At the r2SCAN meta-GGA level, AgGa6Al2 (space group P-6m2) shows an unscreened Drude plasma energy of 9.90 eV, a lowest volume plasmon energy Ep of 13.65 eV, a quasi-static Q_LSPR (−ε1/ε2) at 633 nm of 3.4, an absorptance averaged over the solar spectrum in the opaque limit of 7 %, a daylight transmittance of a 10 nm film of 9 % and a hyperbolic bandwidth of 0.00 eV.
According to r2SCAN meta-GGA, MoCrMn (space group Imma, orthorhombic) has an unscreened Drude plasma energy of 3.39 eV, a minimum unscreened ħω_p over polarizations of 2.86 eV, a lowest volume plasmon energy Ep of 10.48 eV, an absorptance averaged over the solar spectrum in the opaque limit of 37 %, a daylight transmittance of a 10 nm film of 11 % and a hyperbolic bandwidth of 0.00 eV.